When epsilon-GaTe (P-6m2) is calculated with PBE+D3(BJ), the conventional cell volume (8 atoms) is 239.2 Å³.
When Ba4AgAsTe2 (I4/mmm) is calculated with r²SCAN, the cell volume V is 675.8 Å³, the number of formula units Z is 2 and the volume per atom is 42.24 Å³.
We ran r²SCAN+U on 2H-BaMnO3 (P63/mmc) and found that its unit cell volume is 137.0 Å³ and its number of atoms in the cell is 10.
We ran r²SCAN on B33 TiNi (Cmcm) and found that its volume of the conventional unit cell (Z = 4) is 108.2 Å³.
When SrMnO3 (C2221) is calculated with PBEsol (remark: not the ground state), the volume of the conventional unit cell (40 atoms) is 462.5 Å³.
When Rb3UF8 (I4/mmm) is calculated with r²SCAN+U, the conventional cell volume (24 atoms) is 462.0 Å³.
When C38H24Co2N6O10 (P-1) is calculated with r²SCAN+rVV10, the volume of the conventional unit cell is 775.2 Å³, the number of formula units Z is 1 and the volume per atom is 9.690 Å³.
When Au3Ag2Cu7 (P-4m2) is calculated with PET-OMat-S (machine-learned potential), the cell volume (Z = 1) is 172.6 Å³ and the volume per atom is 14.38 Å³.